DFT results

At the DFT-r2SCAN level, monoclinic Hf4Zn2In5 (#10) shows an elastic constant (C44) of 73.3 GPa, an elastic constant (C55) of 51.8 GPa, an elastic constant (C66) of 76.8 GPa, an elastic constant (C15) of -1.0 GPa, an elastic constant (C25) of 6.6 GPa and an elastic constant (C35) of -0.8 GPa.